{"compound": "Fe2MnGe2", "space_group": "Pmma", "system": "(101) surface plane, a half-occupied layer of Ge termination above MnFe", "method": "r²SCAN", "vacuum work function [eV]": 4.26}
{"compound": "InMg6Ba2", "space_group": "C2/m", "system": "(100) surface plane, 5.3-Å-thick slab", "method": "HISS", "vacuum work function [eV]": 2.70}
{"compound": "SnNiBa", "space_group": "P213", "system": "(001) surface plane, 13.7-Å-thick slab", "method": "r²SCAN", "vacuum work function [eV]": 2.99}
{"compound": "Co2ErSi2", "space_group": "I4/mmm", "system": "(001) surface plane, Si termination above 2 Co", "method": "r²SCAN", "vacuum work function [eV]": 4.64}
{"compound": "Al3InSr2", "space_group": "Cm", "system": "(001) surface plane, Sr termination above Al", "method": "r²SCAN", "vacuum work function [eV]": 2.72}
{"compound": "MgN3O9", "space_group": "Cc", "system": "(100) surface plane, O termination above N", "method": "r²SCAN", "vacuum work function [eV]": 8.25}
{"compound": "Ti2VSn", "space_group": "P4/mmm", "system": "(110) surface, 9.3 Å film", "method": "DFT-LDA", "vacuum work function [eV]": 4.76}
{"compound": "Zn2Cu2Eu3P4", "space_group": "P-3m1", "system": "(0001) surface plane, Zn termination above P", "method": "r²SCAN", "vacuum work function [eV]": 3.90}
{"compound": "RhNi4Nb", "space_group": "F-43m", "system": "(111) surface plane, Nb termination above Ni", "method": "r²SCAN", "vacuum work function [eV]": 4.14}
{"compound": "Al3Cu2Rh", "space_group": "P-3m1", "system": "(11-20) surface plane, 6.3-Å-thick slab", "method": "HISS", "vacuum work function [eV]": 4.89}
{"compound": "Ni6SiS2", "space_group": "I4mm", "system": "(100) surface plane, 3.5-Å-thick slab", "method": "GGA-PBEsol", "vacuum work function [eV]": 4.81}
{"compound": "SnRhZr", "space_group": "P-62c", "system": "(0001) surface plane, a half-occupied layer of Rh termination above Zr3Rh", "method": "r²SCAN", "vacuum work function [eV]": 3.67}